DFT results

[GGA-PBEsol] Fe2O3 in R-3c (remark: doubtful: the run may have ended in a false, metastable or unconverged electronic or spin state): cell volume V (hexagonal axes) = 252.7 Å³, number of formula units Z = 6, volume per atom = 8.424 Å³
[r²SCAN] Co₁₀Ge₃O₁₆ in R3̄m: cell volume V (hexagonal axes, Z = 3) = 879.6 Å³